| Compound | Symmetry | Theory | Result |
|---|---|---|---|
| LaVN₃ | P1, triclinic | r2SCAN | rate of change of the band gap with pressure 23.3 meV/GPa; calculated volume deformation potential of the band gap aV -2.71 eV; B 116 GPa |
| Ba3Si4 | P42/mnm | r2SCAN | pressure coefficient dω/dp of the highest optical phonon 4.8 cm-1/GPa; −∂ln ν/∂ln V for the topmost phonon mode 0.39; minimum mode Grüneisen parameter for frequencies at or above 50 cm-1 -0.1; elastic bulk modulus 36 GPa |